Formula & Space group & Theory & Result \\
\hline
Sr3Au11 & Immm & DFT (r2SCAN) & interband imaginary permittivity ε″ at 0.5 eV 49; interband imaginary permittivity ε″ at 0.75 eV 59; interband imaginary permittivity ε″ at 1 eV 51; interband imaginary permittivity ε″ at 1.25 eV 33; interband imaginary permittivity ε″ at 1.5 eV 22; interband imaginary permittivity ε″ at 2 eV 8.8 \\
Y6SnSe3S2 & C2/m & DFT (r2SCAN) & interband imaginary permittivity ε″ at 3 eV 5.2; interband imaginary permittivity ε″ at 5 eV 6.8 \\
La2NiRh2 & Cmce & DFT (r2SCAN) & interband imaginary permittivity ε″ at 3 eV 18; interband imaginary permittivity ε″ at 5 eV 8.3 \\
Sc5NS4 & I4/mmm & DFT (r2SCAN) & interband imaginary permittivity ε″ at 3 eV 1.5; interband imaginary permittivity ε″ at 5 eV 6.2 \\
Ba2In3Ge & Cm & DFT (r2SCAN) & interband imaginary permittivity ε″ at 3 eV 17; interband imaginary permittivity ε″ at 5 eV 4.6 \\
WMo2Cr3 & Cmmm & DFT (r2SCAN) & interband imaginary permittivity ε″ at 3 eV 29; interband imaginary permittivity ε″ at 5 eV 17 \\
Y2GeP & Cmcm & DFT (r2SCAN) & interband imaginary permittivity ε″ at 0.5 eV 18; interband imaginary permittivity ε″ at 0.75 eV 14; interband imaginary permittivity ε″ at 1 eV 12; interband imaginary permittivity ε″ at 1.25 eV 12; interband imaginary permittivity ε″ at 1.5 eV 14; interband imaginary permittivity ε″ at 2 eV 9.6 \\
Co3AuSi6 & R-3m & DFT (r2SCAN) & interband imaginary permittivity ε″ at 3 eV 11; interband imaginary permittivity ε″ at 5 eV 11 \\